DFT results

YCu2Lu (space group Fm-3m, #225) was studied in r²SCAN, where its unit cell volume equals 318.5 Å³ and its number of formula units Z equals 4.